Simulation summary

At the PET-OMat-S (machine-learned potential) level, NiPtZn6 (P4/mmm) (1 + 1 superlattice) shows a Voigt–Reuss–Hill shear modulus of 39.96 GPa, a modulus of elasticity (Hill average) of 107.8 GPa and a Hill-averaged Poisson ratio of 0.349.

At the r²SCAN+U level, NiGa2TeO6 (C2/c) shows an rms atomic displacement of nickel per Cartesian direction at 0 K of 0.040 Å, an rms atomic displacement of gallium per Cartesian direction at 0 K of 0.037 Å, an rms atomic displacement of tellurium per Cartesian direction at 0 K of 0.032 Å and an rms atomic displacement of oxygen per Cartesian direction at 0 K of 0.056 Å.

According to r2SCAN, ZnMnSeS (R3m) has a net magnetization of 0.00 μ_B/atom.

According to r2SCAN, platinum dissolved at low concentration in MnP-type NiSi (Pnma) (remark: it replaces Ni) has a ΔH_sol at saturation of 0.16 eV and a ΔV on adding the solute of 6.6 Å³ per solute atom.